compound, symmetry, theory, remark, result
ErMnSi, Pnma, DFT-r2SCAN, -, volume of the conventional unit cell (12 atoms) 222.1 Å³
orthorhombic O5 Re1 Sn1, Amm2, DFT (LDA), doubtful, cell volume 191.8 Å³; number of formula units Z 2; volume per atom 13.70 Å³
CmPS3, R-3c, r2SCAN+rVV10, -, "cell volume (hexagonal axes, 30 atoms) 588.6 Å³; volume per atom 19.62 Å³"
triclinic C6H4F8N2O6, P-1, r2SCAN+D3(BJ), -, cell volume 273.9 Å³; number of formula units Z 1